* breithauptite (nickel antimonide), under uniaxial strain of -1.5% in the [0001] direction: SevenNet-l3i5 (machine-learned potential) lowest q = 0 optical phonon frequency ν_opt (minus sign if imaginary) 104.6 cm^-1
* fluorite-type AuIn2: MS2 density of states within about 0.2 eV of the Fermi energy 0.327 states/eV per atom, average electron speed at the Fermi level 11.97 10⁵ m/s
* IrK2O6Zr [Fm-3m]: r2SCAN meta-GGA E(lowest non-FM order) − E(FM) -144 meV per magnetic atom
* Hf2ZrN [Cmmm]: r2SCAN meta-GGA E_f -1.04 eV atom⁻¹
* rocksalt zirconium nitride [Fm-3m], biaxially strained by -0.75% in the (001) plane: DFT (PBEsol) density 7.500 g/cm3, mean NN distance 2.259 angstrom, shortest Zr nearest-neighbour distance 2.259 angstrom, largest Zr–ligand distance in the first coordination shell 2.283 angstrom, lattice strain Δd/d0 of the (001) planes 0.296 % [lab value: unstrained ZrN (cubic, Fm-3m): density 7.09 g/cm³ (298 K)]
* BeP2O6 (beryllium metaphosphate) [C2]: r²SCAN+rVV10 E_f -2.50 eV atom⁻¹
* AlGaIn2O6 [P-6m2], biaxially strained by +3% in the (11-20) plane: DFT (PBE) electron band mass 0.20 m_0
* LiPd [Fd-3m]: DFT (PBE) magnetic moment per atom 0.00 μ_B/atom
* tI32-BaGe3: r2SCAN meta-GGA α_sol (flat surface) 38 %, plasmonic FOM (−Re ε/Im ε) at 555 nm 0.01, reflectance (555 nm) 58 %, reflectance difference between polarizations at 555 nm 16 points, second-highest principal plasma energy divided by the highest 1
* As2MnTi [P-3m1]: r2SCAN meta-GGA density 6.02 g/cm3, E_hull (compound itself excluded from the hull) -25 meV atom⁻¹, cohesive energy 4.19 eV atom⁻¹, density of states at the Fermi level 0.43 per eV per atom
* HfVNiRh5 [P4/mmm]: DFT (PBEsol) calculated band gap 0.00 eV
* C3O4Ti6 [R-3m], wavelength: 633, thickness: 10: r²SCAN+rVV10 plasma energy (minimum over polarisation directions) 0.45 eV, spectral width of the transparent region above the lowest plasmon frequency 0.00 eV, reflectance (633 nm) 26 %, plasmonic FOM (−Re ε/Im ε) at 633 nm 0.00, lightness L* 63, a* -5